DFT results

formula, symmetry, functional, result
CoNi5Cu2, Pm, PET-OMat-S (machine-learned potential), conventional cell volume 88.03 Å³; number of atoms in the cell 8
Lu3Mn3Ga2Si, P-62m, r2SCAN, conventional cell volume (9 atoms) 168.8 Å³
Sc2AlIn3Te8, C2/m, PBEsol, conventional cell volume (28 atoms) 883.6 Å³
Sn3Si3C4Ge2, P3m1, rev-vdW-DF2, conventional cell volume 201.3 Å³; number of atoms in the cell 12